DFT results

tetragonal PtCoFe$_{4}$Si$_{2}$ (space group P$\bar{4}$m2, No. 115) was studied in r2SCAN, where its number of electrons in occupied 3d states per Fe atom equals 6.8, its normalized first moment of the occupied Fe 3d projected density of states about E$_{F}$ equals -2.73 eV, its number of electrons in occupied 3d states per Co atom equals 7.9, its normalized first moment of the occupied Co 3d projected density of states about E$_{F}$ equals -2.62 eV, its number of electrons in occupied 5d states per Pt atom equals 9.0 and its normalized first moment of the occupied Pt 5d projected density of states about E$_{F}$ equals -4.98 eV.
Cd on Rb's site in Rb3PdH5 (space group P4/mbm) (site 4h at 0.18 0.68 0.5, in equilibrium with the phases into which the crystal would decompose) was studied in r2SCAN with HSE06 band edges, where its formation energy with the Fermi level at midgap equals 1.64 eV.